When KNaTeBr4Cl2 in C2 is calculated with HLE16, the calculated band gap is 3.0 eV.

When Ce on the Zr site (Ce_Zr) in monoclinic ZrO2 is calculated with HSE06 (remark: further charges may be stable), the zero phonon line (hole capture at charge -1) is 3.53 eV, the relaxation energy (hole capture at charge -1) is 0.99 eV, the mean phonon energy (hole capture at charge -1) is 76 meV, the lower bound on the Huang Rhys factor (hole capture at charge -1) is 13.0, the classical barrier to nonradiative capture (hole capture at charge -1) is 1.62 eV and the emission peak if radiative (hole capture at charge -1) is 2.54 eV.

When Re on the Ga site (Re_Ga) in O-In-Ga-Zn glass (14.3 at.% In, 14.3 at.% Ga and 14.3 at.% Zn, balance O) is calculated with HSE06 (remark: this method failed its lab check; a learned potential made the glass; only 2 of 6 sites gave a value), the standard deviation over sites of the transition level above valence band (0/-1) is 0.06 eV and the standard deviation over sites of the transition level above valence band (+1/-1) is 0.15 eV.

When Ca2FeMo3O12 in C2/c is calculated with r2SCAN+U, the bulk modulus is 92 GPa.

When PtS in P42/m (-4.5% uniaxial strain along [110], other dimensions held) is calculated with GGA-PBEsol, the lowest optical phonon at the zone centre (negative if imaginary) is 72.11 cm⁻¹.

When the (010) surface of BaLaCuS3 in P21/m (8.1 Å film) is calculated with BEEF-vdW (remark: doubtful: the result may have an error that comes from the set-up or the analysis), the calculated band gap is 1.5 eV.

When Pr on Cu's site in stannite Cu2ZnGeSe4 in I-42m (in the growth that favours it most) is calculated with r2SCAN with HSE06 band edges (remark: further charges may be stable), the formation energy with Fermi level in mid gap is 2.92 eV.

We ran GGA-PBEsol on the (100) PtPd6Ag2 surface in C2/m (4.1 Å film) and found that its density of states within about 0.2 eV of the Fermi level is 2.090 states/eV per atom.

We ran r2SCAN+rVV10 on C6H6LiNO4 in P21/c and found that its elastic constant (C44) is 9.9 GPa, its elastic constant (C55) is 13.7 GPa, its elastic constant (C66) is 8.3 GPa, its elastic constant (C15) is 8.0 GPa, its elastic constant (C25) is 3.7 GPa and its elastic constant (C35) is 11.2 GPa.

We ran r2SCAN+U on trirutile Ta2VO6 and found that its hole mass (in the ab plane) is 7.7 m_e and its hole mass (along c) is 4.6 m_e.

When RhTeS2 in C2/m is calculated with GGA-PBEsol, the lowest optical phonon at the zone centre (negative if imaginary) is 62.53 cm⁻¹.

When InNiSb in F-43m is calculated with r²SCAN, the density of states within about 0.4 eV of the Fermi level is 0.384 states/eV per atom.